BaMg3Ag (P21/m) by DFT-r2SCAN => energy above the ground-state hull 59 meV atom⁻¹, cohesive energy (E_coh) 2.11 eV per atom, DOS(EF) 0.48 per eV per atom, unenhanced Sommerfeld coefficient γ 5.70 mJ/(mol K²), density 3.81 g/cm³
Sr2MgSbO6 (Fm-3m) by DFT-r2SCAN => energy above the ground-state hull 38 meV atom⁻¹, cohesive energy (E_coh) 4.97 eV per atom, DOS(EF) 0.40 per eV per atom, unenhanced Sommerfeld coefficient γ 9.3 mJ/(mol K²), density 5.43 g/cm³, formation energy per atom including spin-orbit coupling -2.473 eV per atom
InBPAs (P3m1) by PET-OMAD-S (machine-learned potential) => 298.15 K entropy 102.12 J/(mol K)
Ag3GeTe4 (I-42m) by r²SCAN+rVV10 => energy above the ground-state hull 26 meV atom⁻¹, cohesive energy (E_coh) 2.99 eV per atom, DOS(EF) 0.59 per eV per atom, unenhanced Sommerfeld coefficient γ 11.12 mJ/(mol K²), density 6.17 g/cm³, formation energy per atom including spin-orbit coupling -0.038 eV per atom
Zr2VAu (P4/mmm) by DFT-r2SCAN => energy above the ground-state hull 41 meV atom⁻¹, cohesive energy (E_coh) 5.17 eV per atom, DOS(EF) 0.77 per eV per atom, unenhanced Sommerfeld coefficient γ 7.28 mJ/(mol K²), density 9.22 g/cm³, formation energy per atom including spin-orbit coupling -0.319 eV per atom
inverse trirutile Cr2TeO6 by r²SCAN+U => vibrational entropy at 50 K 2.7 J/(mol K), vibrational entropy at 100 K 19.8 J/(mol K), vibrational entropy at 200 K 73.8 J/(mol K), vibrational entropy at 298 K 127.8 J/(mol K), vibrational entropy at 600 K 255.6 J/(mol K), vibrational entropy at 1000 K 362.7 J/(mol K)
Li2MnAsO6 (C2) by r²SCAN+U => energy above the ground-state hull 158 meV atom⁻¹, DOS(EF) 0.19 per eV per atom, unenhanced Sommerfeld coefficient γ 4.4 mJ/(mol K²), density 4.05 g/cm³
Ag2SnSe2 (R-3m) by DFT-r2SCAN => energy above the ground-state hull 89 meV atom⁻¹, cohesive energy (E_coh) 2.99 eV per atom, DOS(EF) 0.09 per eV per atom, unenhanced Sommerfeld coefficient γ 1.10 mJ/(mol K²), density 7.15 g/cm³, formation energy per atom including spin-orbit coupling -0.177 eV per atom